C in R-3m, No. 166 by non-SCC DFTB+LJ (tight binding) (remark: doubtful: it includes the strain energy of another functional's geometry) -> ΔE relative to P63/mmc -0.35 meV per atom